Simulation summary

B$_4$CrV (Pmmm); r²SCAN+SOC (remark: another spin order may be lower); total magnetic moment per formula unit 1.64 μB
BCaCo$_4$ (P6/mmm); DFT (r2SCAN); total magnetic moment per formula unit 0.00 μB
As$_3$Cd$_4$K (R$\bar{3}$m); r²SCAN+rVV10; total magnetic moment per formula unit 0.00 μB
AuI$_2$Rb (C2/m); r²SCAN+rVV10; total magnetic moment per formula unit 0.00 μB
NiSnF4 (C2/c); r²SCAN+U; total magnetic moment per formula unit 0.00 μB
Ba2PbBi2 (Immm); DFT (r2SCAN); total magnetic moment per formula unit 0.00 μB
CoRh (Fd$\bar{3}$m); RPBE (remark: another spin order may be lower); total magnetic moment per formula unit 2.29 μB
aluminium vanadate (P$\bar{1}$); r²SCAN+U; total magnetic moment per formula unit 0.00 μB
Ir3Sn3Ge4 (Im-3m); DFT (r2SCAN); total magnetic moment per formula unit 0.00 μB
KNaP$_2$Zn$_2$ (P$\bar{3}$m1); hybrid DFT (HSE06); total magnetic moment per formula unit 0.00 μB
AgAs$_2$Cs$_2$O$_7$ (Cm); DFT (r2SCAN); total magnetic moment per formula unit 0.00 μB
Ba$_2$PtSr (P3m1); r²SCAN+rVV10; total magnetic moment per formula unit 0.00 μB